{"compound": "Li₂SnZn", "space_group": "Fm3̄m", "system": "hole transport", "method": "HSE06+SOC", "S (600 K, doping 1e+18 cm⁻³) [μV K⁻¹]": 3, "S (600 K, doping 1e+19 cm⁻³) [μV K⁻¹]": 3, "S (600 K, doping 1e+20 cm⁻³) [μV K⁻¹]": 3, "S (600 K, doping 1e+21 cm⁻³) [μV K⁻¹]": 3}
{"compound": "C₂₀H₁₈FeO", "space_group": "P2₁", "method": "r²SCAN+rVV10", "cell volume per atom [Å³/atom]": 9}
{"compound": "ScBO₃ (scandium borate)", "space_group": "Pnma", "method": "HSE06", "calculated smallest direct gap [eV]": 5.99}
{"compound": "AmCl₆Cs₂Li", "space_group": "Fm3̄m", "method": "r²SCAN+rVV10", "electron DOS mass mde [m_0]": 3.9, "effective density of states at the conduction band edge at 300 K [cm^-3]": 1.9e+20, "gap to the next-higher conduction band in the same spin channel [eV]": 3.54, "separation between the spin-up and spin-down conduction band minima [eV]": 2.58, "hole effective mass mh* [m_0]": 7.2, "hole DOS effective mass [m_0]": 9.0}
{"compound": "Sn2TeSe", "space_group": "R-3m", "system": "119Sn Mössbauer spectrum", "method": "r²SCAN+rVV10", "Sn isomer shift relative to CaSnO₃ or SnO₂ [mm/s]": 3.59, "Mössbauer quadrupole splitting of tin [mm/s]": 0.01, "ηQ(Sn)": 0.00}
{"compound": "O₁₂P₃TlZr₂", "space_group": "R3̄c", "system": "absolute temperature 300 K", "method": "r²SCAN", "κL along a [W/m-K]": 1.3, "κL along b [W/m-K]": 1.3}
{"compound": "Pd7Se6", "space_group": "P4/mmm", "system": "(001) surface", "method": "r²SCAN", "r2SCAN-calculated energy of nondissociative adsorption of CH₄ [eV]": -0.39}
{"compound": "baddeleyite (zirconium oxide)", "system": "zirconium vacancy (V_Zr)", "method": "r²SCAN with HSE06 band edges", "remark": "further charges may be stable", "zero-phonon line energy E_ZPL for capture of an electron by the defect with charge 0 [eV]": 3.29, "structural relaxation energy after a defect of charge 0 captures an electron [eV]": 3.09}
{"compound": "Al₂Co₂Ni", "space_group": "R3m", "method": "HSE06", "remark": "doubtful", "cell volume per atom [Å³/atom]": 12}
{"compound": "Ag₂CdGeSe₂Te₂", "space_group": "C2", "method": "LDA", "enthalpy of mixing ΔH_mix from the I4̄2m end members Ag₂CdGeTe₄ and Ag₂CdGeSe₄ [meV atom⁻¹]": 5.126, "highest Gamma-point phonon wavenumber of the calculated cell [1/cm]": 251.9}
{"compound": "CoCr₂MnO₆", "space_group": "R3", "method": "r²SCAN+U", "spontaneous magnetization [T]": 0.72}
{"compound": "P₂Sr₂Ta", "space_group": "Pnma", "method": "r²SCAN+rVV10", "cell volume per atom [Å³/atom]": 26}
{"compound": "GaPd₂Pt₈", "space_group": "C2/m", "method": "r²SCAN", "absolute value of eQV_zz/h at the gallium nucleus [MHz]": 9.14, "highest-frequency Ga NQR line [MHz]": 4.65}
{"compound": "C6H6FeN3O2S", "space_group": "P-1", "method": "r²SCAN+SOC", "SOC-induced valence-band spin splitting [meV]": 0.00, "k-linear spin-splitting coefficient of the valence band [eV Å]": 0.00, "SOC-induced conduction-band spin splitting [meV]": 0.00, "spin-splitting coefficient αCB [eV Å]": 0.00}
{"compound": "DyIr₂Si₂", "space_group": "I4/mmm", "method": "r²SCAN", "Im ε_inter at ħω = 0.5 eV": 21, "Im ε_inter at ħω = 0.75 eV": 23, "Im ε_inter at ħω = 1 eV": 23, "Im ε_inter at ħω = 1.25 eV": 27, "Im ε_inter at ħω = 1.5 eV": 18, "Im ε_inter at ħω = 2 eV": 15}
{"compound": "In₃RhSc₄ (104) surface", "space_group": "P4/mmm", "method": "r²SCAN", "work function Φ [eV]": 3.9}
{"compound": "Cl₂CsF₈Li", "space_group": "C2/m", "method": "r²SCAN", "cell volume per atom [Å³/atom]": 16}
{"compound": "As₂Na₃O₁₄Sb₃", "space_group": "P2₁/c", "method": "r²SCAN", "calculated density [g/cm³]": 4.76, "formation energy with respect to competing phases [meV atom⁻¹]": -22, "cohesion energy [eV/atom]": 4.21}
{"compound": "Cr₂Ir", "space_group": "C2/m", "method": "PBEsol", "electronic density of states near the Fermi level (within about 0.2 eV) [states/eV per atom]": 0.952}
{"compound": "PtCo3", "space_group": "Pm-3m", "method": "r²SCAN", "magnetic moment per atom [μ_B/atom]": 1.6}
{"compound": "Al₃C₃W₄Y₂", "space_group": "C2/c", "method": "r²SCAN", "principal EFG component Vzz at the Y site [×10²¹ V/m²]": -2.97, "ηQ(Y)": 0.71}
{"compound": "C₁₆H₁₄O₆", "space_group": "Pba2", "method": "r²SCAN+rVV10", "H–O nearest-neighbor distance [angstrom]": 1.00, "C–H nearest-neighbor distance [angstrom]": 1.08, "C–O nearest-neighbor distance [angstrom]": 1.23, "minimum C–C interatomic distance [angstrom]": 1.38}
{"compound": "TbScGe2O7", "space_group": "C2", "method": "HSE06", "remark": "4f levels left out", "calculated E_gap [eV]": 5.9}
{"compound": "Cu₂GeO₄", "space_group": "C2/c", "system": "biaxial ε∥ = -1%, (110) plane", "method": "r²SCAN", "cell volume per atom [Å³/atom]": 11}
{"compound": "MnS₃TlV", "space_group": "Cmcm", "method": "r²SCAN", "magnetic moment per atom [μ_B/atom]": 0.0}
{"compound": "AlFe₅Zn₂", "space_group": "I4/mmm", "method": "r²SCAN", "magnetic moment per atom [μ_B/atom]": 1.6}
{"compound": "Cu₂S₂Se₂SiZn", "space_group": "Fmm2", "system": "absolute temperature 300 K", "method": "r²SCAN", "phonon frequency below which 50% of the heat is carried for a grain size of 100 nm [1/cm]": 50, "phonon frequency below which 90% of the heat is carried for a grain size of 100 nm [1/cm]": 94}
{"compound": "AuNi₈", "space_group": "I4/mmm", "method": "MACE-MPA-0 (machine-learned potential)", "heat of formation [eV/atom]": 0.1}
{"compound": "LaSSbTh", "space_group": "R3m", "method": "r²SCAN", "cell volume per atom [Å³/atom]": 29}
{"compound": "As₄Mg₂SiSn", "space_group": "I4̄", "method": "LDA", "electron band mass [m_0]": 0.10}
{"compound": "MgRu₄Sn₃", "space_group": "I4/mmm", "system": "Mössbauer signal from 119Sn nuclei", "method": "r²SCAN", "mean isomer shift δ with respect to CaSnO₃ or SnO₂ [mm/s]": 1.18}
{"compound": "Ga3Al2P2Sb3", "space_group": "I-4m2", "method": "HSE06", "calculated E_gap [eV]": 0.9}